- a-In–Ge–Sb–Te (20 at.% In, 8 at.% Ge, 32 at.% Sb and 40 at.% Te): r2SCAN+rVV10 (remark: a learned potential made the glass) density 5.998 g/cm³, Young's modulus 29.9 GPa, mean coordination 3.20, mean bond length 2.878 Å, formation energy -0.0784 eV/atom
- SrNbSbO6 (space group P312): PBEsol elastic Debye temperature 390.5 K